Simulation summary

When the Cs5Rb4AuO (010) surface (Cmcm, #63) is calculated with r²SCAN, the surface energy γ is 0.07 J/m².
We ran r²SCAN on Rb3CuGe4 (Pmmn) and found that its shortest Cu–Ge bond length is 2.47 Å and its shortest Rb–Cu bond length is 3.43 Å.
When RbLuGeSe3 (P21/m, #11) is calculated with r2SCAN+rVV10, the 4p orbital population per Rb atom (occupied states) is 6.0, the centroid of the occupied Rb 4p PDOS (E_VBM = 0) is -11.17 eV, the 5d orbital population per Lu atom (occupied states) is 1.9, the 4f orbital population per Lu atom (occupied states) is 14, the centroid of the occupied Lu 4f PDOS (E_VBM = 0) is -4.49 eV and the 4s orbital population per Ge atom (occupied states) is 1.7.
When Ti2TaNb (P4/mmm) is calculated with r²SCAN, the 400–700 nm absorption cross section per volume of a sphere in water in the small-particle limit is 16 μm²/μm³ and the 700–1350 nm absorption cross section per volume of a sphere in water in the small-particle limit is 4.6 μm²/μm³.
When HfVTe4 (P-3m1, #164) (superlattice with 2/2 periodicity) is calculated with r2SCAN+D3(BJ), the electronic DOS in a window of about ±0.4 eV centered on the Fermi energy is 0.525 states/eV per atom, the spin polarization around the Fermi energy is 56.73 %, the elastic stiffness c11 is 51.71 GPa, the elastic stiffness c12 is 49.25 GPa, the elastic stiffness c13 is 14.35 GPa and the elastic stiffness c33 is 42.43 GPa.
We ran r²SCAN on the 237Np nuclear gamma resonance (NGR) spectrum of NpPd5Al2 (I4/mmm, #139) and found that its Np isomer shift relative to NpAl2 is -5 mm/s.
We ran HISS on an Au substitutional on Pt in PtCu6 (R-3m, #166) (1/4 substitution) and found that its electronic DOS in a window of about ±0.4 eV centered on the Fermi energy is 0.208 states/eV per atom.
When BaTe4Cl6 (P-1, #2) is calculated with r2SCAN+rVV10, the calculated energy gap is 1.84 eV.